Calculated properties

Formula; Space group; Functional; Result
C14H8Hg2I4S6; P-1, No. 2; PET-OMat-S+D3(BJ) (machine-learned potential); "cell volume 603.2 Å³; number of formula units Z 1; volume per atom 17.74 Å³"
HfZrTa2O8; C222, No. 21; PBE; "cell volume 330.4 Å³; number of atoms in the cell 24; volume per atom 13.77 Å³"